{"formula": "Hf2SSe3", "sg": "P3m1", "xc": "DFT-LDA", "unit-cell volume [Å³]": 135.8, "number of formula units Z": 1, "volume per atom [Å³]": 22.64}
{"formula": "NaLiAl2Te4", "sg": "I-42m", "xc": "r²SCAN+rVV10", "unit-cell volume [Å³]": 506.2, "number of formula units Z": 2}
{"formula": "BaAsP2", "sg": "P-1", "xc": "DFT (PBEsol)", "unit-cell volume (Z = 2) [Å³]": 198.6, "volume per atom [Å³]": 24.82}
{"formula": "Tl4BaTe3", "sg": "I4/mcm", "xc": "r²SCAN+rVV10", "unit-cell volume [Å³]": 1112, "number of atoms in the cell": 32}